DFT results

Crystal  Space group  System  Method  Remark  Result
InGeS3  P-31m  -  r²SCAN+rVV10  -  phonon entropy Sph(50 K) 16.0 J/(mol K); phonon entropy Sph(100 K) 48.0 J/(mol K); phonon entropy Sph(200 K) 106.0 J/(mol K); phonon entropy Sph(298 K) 148.5 J/(mol K); phonon entropy Sph(600 K) 231.0 J/(mol K); phonon entropy Sph(1000 K) 293.5 J/(mol K)
Mo4Zr9P  P6_3/mmc  -  r2SCAN  -  convex hull distance ΔE_hull 32 meV atom⁻¹; cohesive energy 5.80 eV atom⁻¹; electronic DOS g(EF) 0.71 per eV per atom; Sommerfeld parameter γ from the bare DOS at EF 23.4 mJ/(mol K²); ρ_calc 7.17 g/cm3
AuZr4C2P  P-6m2  -  r2SCAN  -  convex hull distance ΔE_hull 52 meV atom⁻¹; cohesive energy 6.60 eV atom⁻¹; electronic DOS g(EF) 0.39 per eV per atom; Sommerfeld parameter γ from the bare DOS at EF 7.44 mJ/(mol K²); ρ_calc 7.80 g/cm3; heat of formation with spin-orbit effects included -1.011 eV atom⁻¹
SrCaRu2SiGe  P4mm  -  PBEsol+DMFT  -  Sommerfeld coefficient γ 4.038 mJ/(mol K²)
BiBa  C2/m  -  PET-OMAD-S (machine-learned potential)  -  lowest zone-center optical phonon frequency (negative if imaginary) 33.95 cm^-1; direction-averaged CLTE at 300 K 20.57 10⁻⁶/K; Grüneisen parameter at 300 K 1.552; Cp(300 K) 50.84 J/(mol K); S(298.15 K) 111.62 J/(mol K)
NbTa2  P4/nmm  -  PBEsol+DMFT  -  Sommerfeld coefficient γ 9.648 mJ/(mol K²)
CoMnTiGe  F-43m  -  r2SCAN  -  heat capacity at constant volume (50 K) 8.8 J/(mol K); heat capacity at constant volume (100 K) 41.6 J/(mol K); heat capacity at constant volume (200 K) 77.6 J/(mol K); heat capacity at constant volume (298 K) 88.8 J/(mol K); heat capacity at constant volume (600 K) 96.8 J/(mol K); heat capacity at constant volume (1000 K) 98.8 J/(mol K)
InMn4Ti5  P4/mmm  -  r2SCAN  -  cohesive energy 4.02 eV atom⁻¹; electronic DOS g(EF) 0.61 per eV per atom; Sommerfeld parameter γ from the bare DOS at EF 14.3 mJ/(mol K²); ρ_calc 6.48 g/cm3
PuB6  Pm-3m  -  r2SCAN  -  phonon entropy Sph(50 K) 11.9 J/(mol K); phonon entropy Sph(100 K) 28.7 J/(mol K); phonon entropy Sph(200 K) 59.5 J/(mol K); phonon entropy Sph(298 K) 91.0 J/(mol K); phonon entropy Sph(600 K) 174.3 J/(mol K); phonon entropy Sph(1000 K) 252.7 J/(mol K)
C8H4KNO2  P2_1/c  -  r²SCAN+rVV10  -  heat capacity at constant volume (50 K) 42 J/(mol K); heat capacity at constant volume (100 K) 80 J/(mol K); heat capacity at constant volume (200 K) 126 J/(mol K); heat capacity at constant volume (298 K) 170 J/(mol K); heat capacity at constant volume (600 K) 267 J/(mol K); heat capacity at constant volume (1000 K) 328 J/(mol K)
Sn3Rh4Ca2Sb  P-4m2  -  r2SCAN  -  convex hull distance ΔE_hull 33 meV atom⁻¹; cohesive energy 4.49 eV atom⁻¹; electronic DOS g(EF) 0.46 per eV per atom; Sommerfeld parameter γ from the bare DOS at EF 10.9 mJ/(mol K²); ρ_calc 7.54 g/cm3; heat of formation with spin-orbit effects included -0.664 eV atom⁻¹
amorphous Se-Ge-Te (39 at.% Ge and 21 at.% Te, balance Se)  -  -  r²SCAN+rVV10  a learned potential made the glass  vibrational entropy at 300 K 5.05 k_B per atom; E_ZPE 25.5 meV atom⁻¹
Zn4CoY  F-43m  -  r2SCAN  -  convex hull distance ΔE_hull 126 meV atom⁻¹; cohesive energy 2.64 eV atom⁻¹; electronic DOS g(EF) 0.08 per eV per atom; Sommerfeld parameter γ from the bare DOS at EF 1.20 mJ/(mol K²); ρ_calc 7.31 g/cm3
TiPH  F-43m  -  PBEsol+DMFT  -  Sommerfeld coefficient γ 2.931 mJ/(mol K²)
Fe4ZrP2  P4_2/mnm  -  PBEsol, harmonic  relaxed again to a volume 9% smaller than its try's  PBEsol first phonon gap edge ratio (upper/lower, 1 if gapless) 1.09; phonon zero-point energy (ZPE) with the PBEsol functional 50.0 meV atom⁻¹; harmonic lattice entropy at 298 K from PBEsol phonons 156.1 J/(mol K); harmonic volumetric specific heat at 298 K calculated with PBEsol 3.06 MJ/(m³·K)
Sn3GaAg4Sr2  P-4m2  -  r2SCAN  -  convex hull distance ΔE_hull 40 meV atom⁻¹; cohesive energy 3.11 eV atom⁻¹; electronic DOS g(EF) 0.43 per eV per atom; Sommerfeld parameter γ from the bare DOS at EF 10.0 mJ/(mol K²); ρ_calc 6.98 g/cm3; heat of formation with spin-orbit effects included -0.346 eV atom⁻¹
Cu3Mn  Pm-3m  -  r2SCAN  -  convex hull distance ΔE_hull 51 meV atom⁻¹; cohesive energy 3.72 eV atom⁻¹; electronic DOS g(EF) 0.45 per eV per atom; Sommerfeld parameter γ from the bare DOS at EF 4.24 mJ/(mol K²); ρ_calc 8.23 g/cm3
Al2Au3Ca2  Cmcm  -  r2SCAN  -  convex hull distance ΔE_hull 0.0 meV atom⁻¹; cohesive energy 3.84 eV atom⁻¹; electronic DOS g(EF) 0.36 per eV per atom; Sommerfeld parameter γ from the bare DOS at EF 5.95 mJ/(mol K²); ρ_calc 8.06 g/cm3; heat of formation with spin-orbit effects included -0.775 eV atom⁻¹
MoCrF6  R-3  -  r²SCAN+U  -  heat capacity at constant volume (50 K) 24.8 J/(mol K); heat capacity at constant volume (100 K) 72.0 J/(mol K); heat capacity at constant volume (200 K) 132.8 J/(mol K); heat capacity at constant volume (298 K) 161.6 J/(mol K); heat capacity at constant volume (600 K) 188.0 J/(mol K); heat capacity at constant volume (1000 K) 195.2 J/(mol K)
Ni2Fe2Re3  Imm2  under 15 GPa pressure  PBEsol+DMFT  -  Sommerfeld coefficient γ 35.000 mJ/(mol K²)
BaCoIn6  P4/mmm  -  r2SCAN  -  convex hull distance ΔE_hull 63 meV atom⁻¹; cohesive energy 2.91 eV atom⁻¹; electronic DOS g(EF) 0.27 per eV per atom; Sommerfeld parameter γ from the bare DOS at EF 5.12 mJ/(mol K²); ρ_calc 6.99 g/cm3
Ga4Rh2ScY  Amm2  -  r2SCAN  -  convex hull distance ΔE_hull 45 meV atom⁻¹; cohesive energy 4.62 eV atom⁻¹; electronic DOS g(EF) 0.60 per eV per atom; Sommerfeld parameter γ from the bare DOS at EF 11.28 mJ/(mol K²); ρ_calc 7.43 g/cm3
PbBa4SbO8  Cmmm  -  r2SCAN  -  convex hull distance ΔE_hull 24 meV atom⁻¹; cohesive energy 4.96 eV atom⁻¹; electronic DOS g(EF) 0.19 per eV per atom; Sommerfeld parameter γ from the bare DOS at EF 6.3 mJ/(mol K²); ρ_calc 6.81 g/cm3; heat of formation with spin-orbit effects included -2.345 eV atom⁻¹
NbCrB4  Immm  -  r2SCAN  -  convex hull distance ΔE_hull 48 meV atom⁻¹; cohesive energy 6.30 eV atom⁻¹; electronic DOS g(EF) 0.27 per eV per atom; Sommerfeld parameter γ from the bare DOS at EF 3.78 mJ/(mol K²); ρ_calc 5.97 g/cm3